Computed values

Al2IrCo3Mn2 (space group P-4m2); r2SCAN; 11 component of the elastic stiffness tensor in Voigt notation: 388 GPa; 12 component of the elastic stiffness tensor in Voigt notation: 61.7 GPa; 13 component of the elastic stiffness tensor in Voigt notation: 155 GPa; 33 component of the elastic stiffness tensor in Voigt notation: 304 GPa; 44 component of the elastic stiffness tensor in Voigt notation: 162 GPa; 66 component of the elastic stiffness tensor in Voigt notation: 73.5 GPa
TaTiC (space group C2/m); r2SCAN; 11 component of the elastic stiffness tensor in Voigt notation: 346 GPa; 12 component of the elastic stiffness tensor in Voigt notation: 73.1 GPa; 13 component of the elastic stiffness tensor in Voigt notation: 190 GPa; 22 component of the elastic stiffness tensor in Voigt notation: 463 GPa; 23 component of the elastic stiffness tensor in Voigt notation: 124 GPa; 33 component of the elastic stiffness tensor in Voigt notation: 299 GPa
WNbSeS3 (space group Pm); r2SCAN+rVV10; 11 component of the elastic stiffness tensor in Voigt notation: 208 GPa; 12 component of the elastic stiffness tensor in Voigt notation: 55.5 GPa; 13 component of the elastic stiffness tensor in Voigt notation: 9.2 GPa; 22 component of the elastic stiffness tensor in Voigt notation: 212 GPa; 23 component of the elastic stiffness tensor in Voigt notation: 8.4 GPa; 33 component of the elastic stiffness tensor in Voigt notation: 51.7 GPa
RhAs2O6 (space group C2/m); r2SCAN; 11 component of the elastic stiffness tensor in Voigt notation: 355 GPa; 12 component of the elastic stiffness tensor in Voigt notation: 164 GPa; 13 component of the elastic stiffness tensor in Voigt notation: 85.2 GPa; 22 component of the elastic stiffness tensor in Voigt notation: 437 GPa; 23 component of the elastic stiffness tensor in Voigt notation: 114 GPa; 33 component of the elastic stiffness tensor in Voigt notation: 226 GPa